Calculated properties

Within DFT-PBEsol, CoPd2NiGe4 (space group Pm) is found to have a cell volume of 114.9 Å³ and a number of atoms in the cell of 8.